Simulation summary

tetragonal SrPd4Sn4 [#87] by r2SCAN => plasma frequency 2.27 eV, rms Fermi velocity 5.05 ×10⁵ m/s, resistivity times mean free path 55.1 ×10⁻¹⁶ Ω m², lowest plasma frequency 1.90 eV, highest plasma frequency 2.85 eV, resistivity times mean free path along best axis 37.0 ×10⁻¹⁶ Ω m²
SrLa3Ir8 [R3m] by r2SCAN => plasma frequency 2.71 eV, rms Fermi velocity 2.59 ×10⁵ m/s, resistivity times mean free path 19.3 ×10⁻¹⁶ Ω m², lowest plasma frequency 2.57 eV, highest plasma frequency 2.77 eV, resistivity times mean free path along best axis 18.4 ×10⁻¹⁶ Ω m²
orthorhombic YNb4N6 [#63] by r2SCAN => plasma frequency 2.71 eV, rms Fermi velocity 4.04 ×10⁵ m/s, resistivity times mean free path 31.5 ×10⁻¹⁶ Ω m², lowest plasma frequency 1.18 eV, highest plasma frequency 4.38 eV, resistivity times mean free path along best axis 13.1 ×10⁻¹⁶ Ω m²
orthorhombic La2Pd3Zn5 [#72] by r2SCAN => plasma frequency 3.53 eV, rms Fermi velocity 4.37 ×10⁵ m/s, resistivity times mean free path 19.0 ×10⁻¹⁶ Ω m², lowest plasma frequency 3.27 eV, highest plasma frequency 3.77 eV, resistivity times mean free path along best axis 16.5 ×10⁻¹⁶ Ω m²
tetragonal CoBe3 [#139] by r2SCAN => plasma frequency 4.75 eV, rms Fermi velocity 8.73 ×10⁵ m/s, resistivity times mean free path 19.5 ×10⁻¹⁶ Ω m², lowest plasma frequency 3.44 eV, highest plasma frequency 5.28 eV, resistivity times mean free path along best axis 16.3 ×10⁻¹⁶ Ω m²
Y2AuAs [Cmcm] by r2SCAN => plasma frequency 2.98 eV, rms Fermi velocity 4.87 ×10⁵ m/s, resistivity times mean free path 30.4 ×10⁻¹⁶ Ω m², lowest plasma frequency 1.02 eV, highest plasma frequency 3.83 eV, resistivity times mean free path along best axis 17.8 ×10⁻¹⁶ Ω m²
YMn2Al5 [I4/mmm] by r2SCAN => plasma frequency 3.09 eV, rms Fermi velocity 4.58 ×10⁵ m/s, resistivity times mean free path 25.3 ×10⁻¹⁶ Ω m², lowest plasma frequency 1.71 eV, highest plasma frequency 3.58 eV, resistivity times mean free path along best axis 19.1 ×10⁻¹⁶ Ω m²
Sc2Zn16Si [R3m] by r2SCAN => plasma frequency 4.06 eV, rms Fermi velocity 6.28 ×10⁵ m/s, resistivity times mean free path 20.1 ×10⁻¹⁶ Ω m², lowest plasma frequency 3.78 eV, highest plasma frequency 4.56 eV, resistivity times mean free path along best axis 17.7 ×10⁻¹⁶ Ω m²
orthorhombic Ca4Au [#43] by r2SCAN => plasma frequency 2.92 eV, rms Fermi velocity 4.12 ×10⁵ m/s, resistivity times mean free path 25.2 ×10⁻¹⁶ Ω m², lowest plasma frequency 2.78 eV, highest plasma frequency 3.04 eV, resistivity times mean free path along best axis 23.1 ×10⁻¹⁶ Ω m²
Ca3PtAl3Sn2 [P-62m] by r2SCAN => plasma frequency 3.35 eV, rms Fermi velocity 5.82 ×10⁵ m/s, resistivity times mean free path 27.5 ×10⁻¹⁶ Ω m², lowest plasma frequency 3.06 eV, highest plasma frequency 3.49 eV, resistivity times mean free path along best axis 26.1 ×10⁻¹⁶ Ω m²
triclinic Li4V3(CO3)6 [#2] by r2SCAN+U => plasma frequency 0.24 eV, rms Fermi velocity 0.39 ×10⁵ m/s, resistivity times mean free path 404 ×10⁻¹⁶ Ω m², lowest plasma frequency 0.10 eV, highest plasma frequency 0.36 eV, resistivity times mean free path along best axis 204 ×10⁻¹⁶ Ω m²
tetragonal Hf2ZrTiN [#123] by r2SCAN => plasma frequency 4.26 eV, rms Fermi velocity 3.43 ×10⁵ m/s, resistivity times mean free path 10.3 ×10⁻¹⁶ Ω m², lowest plasma frequency 3.71 eV, highest plasma frequency 4.51 eV, resistivity times mean free path along best axis 9.03 ×10⁻¹⁶ Ω m²